Simulation summary

r²SCAN+rVV10 run on Cr3Se4 [#164] finished: conventional cell volume (Z = 1) = 138.7 Å³
r2SCAN meta-GGA run on HfTa3C2 [P-3m1] finished: conventional cell volume = 172.3 Å³, number of atoms in the cell = 12
PBEsol+D3(BJ) run on Zn6P3Br2Cl [#157] finished: conventional cell volume (Z = 1) = 264.7 Å³, volume per atom = 22.06 Å³
PET-OMAD-S (machine-learned potential) run on NaLaCa2Se4 [#65] finished: conventional cell volume (Z = 2) = 423.7 Å³
EAM (force field) run on Ni3Pd2Co2 [#12] finished: conventional cell volume (14 atoms) = 171.8 Å³
r2SCAN meta-GGA run on Sm3TiSb5 [P63/mcm] finished: conventional cell volume (Z = 2) = 472.5 Å³
rSCAN run on Zn2MgS3 [#156] finished: conventional cell volume (6 atoms) = 122.8 Å³
DFT (PBEsol) run on Ti3Si3Mo2Ru4 [#139] finished: conventional cell volume (Z = 2) = 325.3 Å³, volume per atom = 13.55 Å³
r2SCAN meta-GGA run on Zr6Hf2ON [#225] finished: conventional cell volume = 749.5 Å³, number of atoms in the cell = 40
DFT-LDA run on fcc ruthenium metal finished: conventional cell volume = 52.58 Å³, number of atoms in the cell = 4, volume per atom = 13.14 Å³
DFT (PBEsol) run on AgTaTiC [#160] finished: conventional cell volume (hexagonal axes, Z = 3) = 170.1 Å³
r2SCAN meta-GGA run on Sc3Ru [I-42m] finished: conventional cell volume (32 atoms) = 663.7 Å³